Y2Pd3Pt3 (Pmmm, No. 47) by r²SCAN => E_f -0.98 eV/atom